formula; space group; method; net spin moment [μB/atom]
Ru₃Ni₂Co₂; Cm, no. 8; r2SCAN; 0.92
V₂O₅; Cm, no. 8; r²SCAN+rVV10; 0.00
MgLa₂O₄; Pnma, no. 62; r2SCAN; 0.00
V₃Au₂CuO₁₂; C2/c, no. 15; r²SCAN+U; 0.00